Simulation summary

Task: estimate the DFT-r2SCAN result for Ba4Ti3O10 (space group Fmm2) (remark: signs depend on the cell's orientation).
Answer: r33 (ionic) -19.7 pm/V, r51 (ionic) -13.7 pm/V, r13 (ionic) -9.74 pm/V, r42 (ionic) -8.14 pm/V and r23 (ionic) -7.28 pm/V

Task: estimate the DFT-r2SCAN result for Lu2CoAl3 (space group #194).
Answer: elastic constant C11 195 GPa, elastic constant C12 55.9 GPa, elastic constant C13 43.7 GPa, elastic constant C33 193 GPa and elastic constant C44 74.8 GPa

Task: estimate the DFT-r2SCAN result for CaY2Al (space group #123).
Answer: mean atomic volume 30.6 Å³/atom

Q: What does DFT-r2SCAN give for Tl3Sc2PuS6 (space group #12)?
A: The net spin moment is 0.00 μB/atom.

Task: estimate the GW (G₀W₀@r²SCAN) result for GeSi5 (space group #42) (with the lattice vectors of SnSi5).
Answer: calculated direct gap Eg,dir 0.751 eV

Task: estimate the DFT-r2SCAN result for ZrSi on Ga2AsSb(110).
Answer: interfacial energy per unit area (γ_int) 0.88 J/m^2

Task: estimate the DFT-r2SCAN result for Ga on In's site next to a vacancy of In in bixbyite In2O3 (space group Ia-3).
Answer: pairing energy (Ga_{In}× + V_{In}× ⇌ (Ga_{In}-V_{In})×, > 0 is attractive) 0.43 eV, pairing energy (Ga_{In}× + V_{In}′ ⇌ (Ga_{In}-V_{In})′, > 0 is attractive) 0.34 eV and pairing energy (Ga_{In}× + V_{In}′′′ ⇌ (Ga_{In}-V_{In})′′′, > 0 is attractive) 0.03 eV

Q: What does DFT-r2SCAN give for WIr2 (space group #63)?
A: The interband ε2 at 0.5 eV is 44, the interband ε2 at 0.75 eV is 27, the interband ε2 at 1 eV is 24, the interband ε2 at 1.25 eV is 26, the interband ε2 at 1.5 eV is 30 and the interband ε2 at 2 eV is 31.

Experiment gives CaS (Fm-3m) a band gap of 4.4 eV (indirect).
Q: What does DFT-r2SCAN give for rock-salt CaS (space group Fm-3m)?
A: The calculated bandgap energy is 2.80 eV.

Q: What does DFT (LDA) give for Pb4GeSn3 (space group #38) (-0.8% (010) biaxial strain)?
A: The near-Fermi-level density of states (DOS, window half-width ≈ 0.2 eV) is 0.168 states/eV per atom, the E(ε) − E(0) is 1.107 meV/atom and the mean in-plane stress (negative in compression) is -0.555 GPa.

Q: What does DFT-r2SCAN give for Y2RhIr3Ge4 (space group #115)?
A: The plasma frequency is 3.92 eV, the √⟨v_F²⟩ is 4.73 ×10⁵ m/s, the electrical resistivity times electron MFP is 16.3 ×10⁻¹⁶ Ω m², the ωp,min is 2.19 eV, the largest intraband plasma frequency is 4.55 eV and the ρ × λ (best axis) is 12.4 ×10⁻¹⁶ Ω m².

Q: What does r²SCAN shifted to the HSE06 gap+SOC give for PbTaNbO6 (space group #163)?
A: The direct absorption onset at α = 1 μm⁻¹ is 3.85 eV, the calculated absorption threshold measured from the band-gap energy is 0.51 eV, the direct absorption onset at α = 10 μm⁻¹ is 4.45 eV, the coefficient of direct absorption for 589 nm light is 0.00 per μm and the ideal PCE at 0.5 μm absorber thickness (direct transitions only) is 0.4 %.